(001)-oriented orthorhombic CLa3S2 surface in Fddd, No. 70, half a plane of La2S2 termination above S, C, 2 La, 2 La, C, S and La2S2 | r2SCAN | surface energy γ: 1.1 J m⁻²